Calculated properties

r2SCAN predicts that Tl<sub>2</sub>Zr<sub>3</sub>S<sub>6</sub> (space group C2/m, No. 12) has a DOS at E<sub>F</sub> with SOC of 0.39 per eV per atom. r2SCAN gives Ba<sub>8</sub>Pt<sub>2</sub>Ag<sub>3</sub> (space group C2/m, No. 12) a DOS at E<sub>F</sub> with SOC of 0.66 per eV per atom. r2SCAN+rVV10 gives V<sub>2</sub>Te (space group P4/nmm, No. 129) a DOS at E<sub>F</sub> with SOC of 0.55 per eV per atom. r2SCAN predicts that Sc5Sn2Ge2 (space group Cmce) has a DOS at E<sub>F</sub> with SOC of 0.35 per eV per atom. r2SCAN+U gives SrAm2Ti2O7 (space group I4/mmm) a DOS at E<sub>F</sub> with SOC of 0.35 per eV per atom. r2SCAN predicts that Ag<sub>2</sub>Au<sub>9</sub>Zn<sub>4</sub> (space group P-3m1, No. 164) has a DOS at E<sub>F</sub> with SOC of 0.29 per eV per atom. r2SCAN gives Ca<sub>2</sub>Pd<sub>4</sub>ZnSb<sub>3</sub> (space group P-4m2, No. 115) a DOS at E<sub>F</sub> with SOC of 0.41 per eV per atom. r2SCAN+rVV10 gives Sn4SiAs6 (space group Cc) a DOS at E<sub>F</sub> with SOC of 0.06 per eV per atom. r2SCAN gives Au5Ga (space group Cmmm) a DOS at E<sub>F</sub> with SOC of 0.29 per eV per atom. r2SCAN predicts that Mg<sub>2</sub>Pt<sub>3</sub>Al (space group Cmmm, No. 65) has a DOS at E<sub>F</sub> with SOC of 0.19 per eV per atom and a cohesive energy with SOC of 4.70 eV/atom. r2SCAN predicts that SrCaAuAl (space group Amm2, No. 38) has a DOS at E<sub>F</sub> with SOC of 0.75 per eV per atom. r2SCAN gives W<sub>6</sub>Mo<sub>5</sub>Mn (space group P-1, No. 2) a DOS at E<sub>F</sub> with SOC of 0.50 per eV per atom. r2SCAN gives Ta<sub>2</sub>MnFe (space group Fm-3m, No. 225) a DOS at E<sub>F</sub> with SOC of 0.50 per eV per atom and a cohesive energy with SOC of 5.80 eV/atom. r2SCAN predicts that LaPtAuGa2 (space group P4/nmm) has a DOS at E<sub>F</sub> with SOC of 0.50 per eV per atom. r2SCAN predicts that VNi<sub>3</sub>Pt<sub>12</sub> (space group P4/mmm, No. 123) has a DOS at E<sub>F</sub> with SOC of 1.21 per eV per atom and a cohesive energy with SOC of 5.20 eV/atom. r2SCAN gives Cu4AuZn8 (space group I4/mmm) a DOS at E<sub>F</sub> with SOC of 0.18 per eV per atom. r2SCAN gives Sc<sub>4</sub>Ir<sub>2</sub>PtZn (space group R-3m, No. 166) a DOS at E<sub>F</sub> with SOC of 0.41 per eV per atom and a cohesive energy with SOC of 5.42 eV/atom. r2SCAN predicts that Hf<sub>2</sub>VB<sub>6</sub> (space group P6/mmm, No. 191) has a DOS at E<sub>F</sub> with SOC of 0.21 per eV per atom and a cohesive energy with SOC of 6.89 eV/atom. r2SCAN predicts that YPd9Au2 (space group P4/mmm) has a DOS at E<sub>F</sub> with SOC of 0.91 per eV per atom. r2SCAN+rVV10 predicts that Ta<sub>2</sub>IrSe<sub>6</sub> (space group C2/m, No. 12) has a DOS at E<sub>F</sub> with SOC of 0.17 per eV per atom. r2SCAN gives Hf<sub>2</sub>TaZn (space group P4/mmm, No. 123) a DOS at E<sub>F</sub> with SOC of 0.96 per eV per atom and a cohesive energy with SOC of 5.32 eV/atom. r2SCAN predicts that Hf<sub>3</sub>Cu<sub>2</sub>Ga<sub>4</sub> (space group Cm, No. 8) has a DOS at E<sub>F</sub> with SOC of 0.42 per eV per atom. r2SCAN predicts that La<sub>3</sub>Co<sub>3</sub>Bi (space group P2<sub>1</sub>/m, No. 11) has a DOS at E<sub>F</sub> with SOC of 0.65 per eV per atom. r2SCAN gives Ba<sub>4</sub>Au<sub>5</sub>Ge<sub>3</sub> (space group Cm, No. 8) a DOS at E<sub>F</sub> with SOC of 0.32 per eV per atom.